Calculated properties

AM05 predicts that the rubidium magnesium antimonide RbMg4Sb3 (space group P4/mmm, No. 123) has a unit cell volume (8 atoms) of 248.9 Å³.

HSE06 gives Ca1 O4 S1 (space group I4_1/amd, No. 141) a conventional cell volume (Z = 4) of 301.2 Å³ and a volume per atom of 12.55 Å³.

PBEsol gives the scandium rhodium germanide ScRhGe (space group P-62m, No. 189) a volume of the unit cell (Z = 3) of 144.5 Å³.

r2SCAN gives the magnesium cobalt silicide MgCo6Si6 (space group P6/mmm, No. 191) a cell volume V of 150.9 Å³ and a number of formula units Z of 1.